Calculated properties

crystal & symmetry & system & measured & functional & bulk modulus [GPa] \\
\hline
RhPd2Al3 & P4/mmm & - & - & DFT (r2SCAN) & 184 \\
tetragonal Ta5Rh4Ir & P4/mmm & - & - & DFT (r2SCAN) & 264 \\
orthorhombic CaCo2SbN & Cmcm & - & - & DFT (r2SCAN) & 90 \\
tetragonal V8Sn & I4/mmm & - & - & DFT (r2SCAN) & 163 \\
cubic Pt4InBi12 & Im-3 & - & - & r2SCAN+rVV10 & 78 \\
triclinic AgV2O6 & P-1 & - & - & r2SCAN+U & 100 \\
tetragonal La3Cu2 & I4/mmm & - & - & DFT (r2SCAN) & 41 \\
monoclinic Sc3RhC4 & C2/m & - & - & DFT (r2SCAN) & 190 \\
TaNiCu & P-6m2 & - & - & EAM (force field) & 146 \\
hexagonal SrFe2In9 & P6/mmm & - & - & DFT (r2SCAN) & 49 \\
monoclinic Co2Ni4Cu3Pt & C2 & - & - & PET-OMat-S (machine-learned potential) & 185 \\
MgHg4Se4Te & I-4m2 & - & - & MACE-MPA-0 (machine-learned potential) & 38 \\
tetragonal Hf2VSi2 & P4/mbm & - & - & DFT (r2SCAN) & 156 \\
orthorhombic Ba2MnTaO6 & Pnma & - & - & r2SCAN+U & 142 \\
monoclinic LaY4As5 & C2/m & - & - & r2SCAN+rVV10 & 80 \\
rhombohedral Ca4ZnPb2 & R-3m & keeping the Ca4HgPb2 lattice & - & DFT (PBEsol) & 31 \\
monoclinic Ta2Se2S & P2_1/m & - & - & DFT (r2SCAN) & 84 \\
cubic Nb7MoC8 & Fm-3m & - & - & DFT (r2SCAN) & 316 \\
orthorhombic Ca3RhIn & Fmmm & - & - & DFT (r2SCAN) & 40 \\
orthorhombic NdIr2B2 & Fddd & - & - & DFT (r2SCAN) & 204 \\
zinc-blende BP & F-43m & - & bulk modulus = 175 GPa (polycrystal, 298 K) & r2SCANh & 173 \\
rhombohedral ordered Hf0.75Zr0.25SeH2 & R3m & - & - & DFT (PBEsol) & 113 \\
monoclinic LiSb3O8 & P2_1/c & - & - & DFT (r2SCAN) & 152 \\
tetragonal Y2RhPt3Ge4 & P-4m2 & - & - & DFT (r2SCAN) & 150 \\